DFT results

CrCuF<sub>5</sub> in C2/m, monoclinic by r2SCAN+U => D<sub>calc</sub> 3.88 g cm⁻³
dibarium trisilicate in P2<sub>1</sub>/c, monoclinic by r2SCAN+rVV10 => D<sub>calc</sub> 4.01 g cm⁻³, decomposition energy ΔE<sub>d</sub> (compound minus competing phases) -1 meV atom⁻¹, E<sub>coh</sub> 6.45 eV per atom [measured: density = 3.93 g/cm³]
La4Cu3Si in Pmm2 by DFT (r2SCAN) => D<sub>calc</sub> 6.31 g cm⁻³
NiTbAs in P-6m2, hexagonal by DFT (r2SCAN) => D<sub>calc</sub> 8.86 g cm⁻³, decomposition energy ΔE<sub>d</sub> (compound minus competing phases) 37 meV atom⁻¹, density of states at the Fermi level 0.49 per eV per atom
CuCeCsS<sub>3</sub> in Cmcm, orthorhombic by r2SCAN+rVV10 => D<sub>calc</sub> 4.55 g cm⁻³, decomposition energy ΔE<sub>d</sub> (compound minus competing phases) -89 meV atom⁻¹, E<sub>coh</sub> 4.71 eV per atom
SrCd2Bi2 in P-3m1 by DFT (r2SCAN) => D<sub>calc</sub> 7.409 g cm⁻³, mean nearest-neighbor separation 3.070 Å, length of lattice vector a 4.863 Å, length of lattice vector c 7.993 Å, mean distance d<sub>avg</sub> of the 4 nearest atoms from the Cd site 2.995 Å
amorphous Se<sub>55</sub>Ge<sub>36</sub>Si<sub>9</sub> by a learned potential => mass density ρ<sub>m</sub> 4.279 g cm⁻³, atomic number density 35.737 atoms/nm³, average coordination number 2.910
BaO<sub>2</sub>Cl in P-4m2, tetragonal by DFT (r2SCAN) => D<sub>calc</sub> 3.69 g cm⁻³, decomposition energy ΔE<sub>d</sub> (compound minus competing phases) 101 meV atom⁻¹, E<sub>coh</sub> 4.05 eV per atom